Calculated properties

With PBEsol, we obtain for In2Ga2AlAs5 in No. 119 a Hill shear modulus of 34.32 GPa, a VRH-averaged elastic modulus E of 87.28 GPa, a single-crystal elastic constant C11 of 116.4 GPa, a single-crystal elastic constant C12 of 26.23 GPa and a single-crystal elastic constant C13 of 48.23 GPa.
Calculations on LiZnSbO4 in I-4 with PET-OMAD-S+D3(BJ) (machine-learned potential) yield a Hill shear modulus of 17.46 GPa, a VRH-averaged elastic modulus E of 46.71 GPa, a single-crystal elastic constant C11 of 52.55 GPa, a single-crystal elastic constant C12 of 38.29 GPa, a single-crystal elastic constant C13 of 53.65 GPa and a single-crystal elastic constant C33 of 85.00 GPa.
Calculations on In5Ga3P8 in No. 12 with PBEsol yield a Hill shear modulus of 37.62 GPa, a VRH-averaged elastic modulus E of 98.94 GPa, a polycrystalline Poisson's ratio ν (Hill average) of 0.315, a polycrystalline longitudinal sound velocity of 4.953 km s⁻¹, an isotropic aggregate V_S of 2.575 km s⁻¹ and a Debye characteristic temperature from elastic data of 322.3 K.
With PET-OMat-S (machine-learned potential), we obtain for SrRuIrSi2 in No. 119 a Hill shear modulus of 73.20 GPa, a VRH-averaged elastic modulus E of 174.1 GPa, a single-crystal elastic constant C11 of 239.4 GPa, a single-crystal elastic constant C12 of 84.70 GPa, a single-crystal elastic constant C13 of 44.95 GPa and a single-crystal elastic constant C33 of 102.2 GPa.